First-principles data

Crystal & Symmetry & System & Theory & Remark & Result \\
\hline
Sn$_6$AuNi & R$\bar{3}$ & 119Sn Mössbauer spectrum & r2SCAN & - & Sn isomer shift relative to CaSnO$_3$ or SnO$_2$ 2.49 mm/s; Sn quadrupole splitting 1.22 mm/s; V$_{zz}$ at the Sn nucleus -14.5 ×10²¹ V/m²; EFG asymmetry parameter η at the Sn site 0.29 \\
Ta$_2$TiO$_6$ & C2/m & - & r2SCAN+U shifted to the HSE06 gap & - & energy at which direct absorption first reaches 10 per micrometre 1.47 eV; ideal solar cell efficiency η (thickness L = 0.5 μm, direct absorption) 22.2 % \\
beta-K2CO3 & C2/c & interstitial Cu & DD-RSH-CAM & further charges may be stable & (-/+) charge transition level above the VBM 6.31 eV; (-/+) charge transition level below the CBM 2.67 eV \\
GaInSr$_2$S$_5$ & Cmc2$_1$ & - & r2SCAN & without LO-TO splitting & highest-frequency Γ mode without LO–TO splitting 399 cm⁻¹ \\